compound & symmetry & case & theory & remark & result \\
\hline
Ta$_5$Ru(110) slab & P4/mmm & thickness t = 6.8 Å & HSE & - & average DOS within approximately ±0.2 eV of the Fermi level 0.952 states/eV per atom \\
LaNiGa$_3$ & I4mm & - & HSE & - & average DOS within approximately ±0.2 eV of the Fermi level 0.342 states/eV per atom \\
HfZr$_2$ & I4/mmm & - & GGA-PBEsol & - & average DOS within approximately ±0.2 eV of the Fermi level 1.437 states/eV per atom; mean carrier speed at the Fermi energy 3.980 10⁵ m/s; direction-averaged Drude plasma frequency 6.216 eV; intraband plasma frequency ω$_p$ (E ∥ ab) 6.448 eV; Drude ħω_p (c-axis component) 5.725 eV; directionally averaged resistivity–mean free path product 6.387 10⁻¹⁶ Ω m² \\
MnFe$_2$Si & Fm$\bar{3}$m & (110) in-plane biaxial strain of +0.8% & WC & - & average DOS within approximately ±0.2 eV of the Fermi level 0.996 states/eV per atom; mean carrier speed at the Fermi energy 1.321 10⁵ m/s; degree of spin polarisation around E$_F$ 97.90 %; maximum spin magnetic moment on a single atom 2.340 μB \\
Cu$_7$Ag$_2$ & P$\bar{3}$1m & - & BEEF-vdW & - & average DOS within approximately ±0.2 eV of the Fermi level 0.262 states/eV per atom \\
Rh$_5$Pt & P$\bar{6}$2m & in the Pd$_5$Pt lattice & HSE12s & - & average DOS within approximately ±0.2 eV of the Fermi level 1.041 states/eV per atom \\
Hf$_3$Rh$_2$Cu & P4/mmm & - & r²SCAN & - & average DOS within approximately ±0.2 eV of the Fermi level 0.701 states/eV per atom \\
Ti$_5$Ru & P4/mmm & - & OFR2 & - & average DOS within approximately ±0.2 eV of the Fermi level 1.317 states/eV per atom \\
TiNb$_2$Pt & P4$_2$/mmc & - & DFT-LDA & - & average DOS within approximately ±0.2 eV of the Fermi level 0.737 states/eV per atom \\
LaAuN(100) slab & P4/nmm & thickness t = 9.1 Å & HSE & - & average DOS within approximately ±0.2 eV of the Fermi level 0.144 states/eV per atom \\
TlRhSe$_2$ & R$\bar{3}$m & - & r²SCAN & - & average DOS within approximately ±0.2 eV of the Fermi level 0.304 states/eV per atom; mean carrier speed at the Fermi energy 3.468 10⁵ m/s; Hill shear modulus 22.71 GPa; modulus of elasticity (Hill average) 60.52 GPa; elastic tensor component C$_{11}$ 118.9 GPa; elastic tensor component C$_{12}$ 43.37 GPa \\
Ni$_4$Au$_3$ & I4/mmm & - & BEEF-vdW & doubtful: it relaxed to a cell whose proportions differ from the given one's by over 8% & average DOS within approximately ±0.2 eV of the Fermi level 1.115 states/eV per atom; degree of spin polarisation around E$_F$ -63.97 %; maximum spin magnetic moment on a single atom 0.537 μB \\
AuAsTe & C2/m & - & SCAN+rVV10 & - & average DOS within approximately ±0.2 eV of the Fermi level 0.256 states/eV per atom \\
Fe4IrNiSi2 & P-4m2 & - & HSE & - & average DOS within approximately ±0.2 eV of the Fermi level 0.185 states/eV per atom; degree of spin polarisation around E$_F$ 57.49 %; maximum spin magnetic moment on a single atom 3.188 μB \\
Ni$_5$Au$_2$Sn & I4/mmm & - & v2-sregTM & - & average DOS within approximately ±0.2 eV of the Fermi level 0.899 states/eV per atom \\
BaPdSn & P213 & (001) surface, 10.6 Å film & HSE & - & average DOS within approximately ±0.2 eV of the Fermi level 0.429 states/eV per atom \\
Zr2NbMo5 & C2/m & - & r²SCAN & - & average DOS within approximately ±0.2 eV of the Fermi level 0.855 states/eV per atom \\
LaNi4Zn & Cmmm & on the lattice of LaPd4Zn & r²SCAN & - & average DOS within approximately ±0.2 eV of the Fermi level 0.793 states/eV per atom \\
Ga4AlN2As3 & R3m & +0.5% biaxial strain in the (0001) plane & GGA-PBEsol & - & average DOS within approximately ±0.2 eV of the Fermi level 0.116 states/eV per atom; energy relative to the unstrained structure 0.474 meV per atom; mean in-plane normal stress in the tension-positive convention 0.836 GPa \\
WPd$_4$ & I4/m & - & HISS+SOC & - & average DOS within approximately ±0.2 eV of the Fermi level 0.487 states/eV per atom \\
Ti$_3$Ga(111) slab & Pm$\bar{3}$m & thickness t = 6.9 Å & GGA-PBEsol & - & average DOS within approximately ±0.2 eV of the Fermi level 1.989 states/eV per atom \\
CaLaYZn & I4/mmm & - & HSE & - & average DOS within approximately ±0.2 eV of the Fermi level 0.611 states/eV per atom \\
VMoSiC$_3$ & P3m1 & - & SCAN & - & average DOS within approximately ±0.2 eV of the Fermi level 0.456 states/eV per atom \\
RbKHgSb & P-3m1 & - & HSE & - & average DOS within approximately ±0.2 eV of the Fermi level 0.395 states/eV per atom \\
ScPtCuIn & F$\bar{4}$3m & in the ScPtPdIn lattice & HSE & - & average DOS within approximately ±0.2 eV of the Fermi level 0.413 states/eV per atom; mean carrier speed at the Fermi energy 6.904 10⁵ m/s \\
BaSrNiSbO$_6$ & F$\bar{4}$3m & (001) in-plane biaxial strain of -1% & GGA-PBEsol & - & average DOS within approximately ±0.2 eV of the Fermi level 0.171 states/eV per atom; energy relative to the unstrained structure 2.586 meV per atom; mean in-plane normal stress in the tension-positive convention -3.188 GPa \\
Mn$_2$FeAl$_3$(110) slab & P4/mmm & thickness t = 4.0 Å & vdW-DF & - & average DOS within approximately ±0.2 eV of the Fermi level 0.722 states/eV per atom; degree of spin polarisation around E$_F$ -1.94 %; maximum spin magnetic moment on a single atom 2.921 μB \\
Sn$_7$C & Pmm2 & +1.5% uniaxial strain parallel to [001] & DFT-LDA & - & average DOS within approximately ±0.2 eV of the Fermi level 0.217 states/eV per atom; energy relative to the unstrained structure 1.233 meV per atom; uniaxial stress σ (positive in tension) 0.911 GPa \\
IrAgCu2Al4 & P3m1 & - & rev-vdW-DF2 & - & average DOS within approximately ±0.2 eV of the Fermi level 0.234 states/eV per atom \\
Ti$_3$MoAl$_2$ & P$\bar{3}$m1 & +1.5% uniaxial strain parallel to [0001] & vdW-DF-C09 & doubtful: the average over energy may be far from the value at the Fermi level itself, and can even change the other way & average DOS within approximately ±0.2 eV of the Fermi level 0.469 states/eV per atom \\
La$_6$RuSn$_2$(10$\bar{1}$0) slab & P$\bar{6}$2m & thickness t = 21.8 Å & vdW-DF2 & - & average DOS within approximately ±0.2 eV of the Fermi level 1.225 states/eV per atom \\
Ti$_2$GaN & R$\bar{3}$m & at 5 gigapascals & optB86b-vdW & - & average DOS within approximately ±0.2 eV of the Fermi level 0.399 states/eV per atom; mean carrier speed at the Fermi energy 3.439 10⁵ m/s \\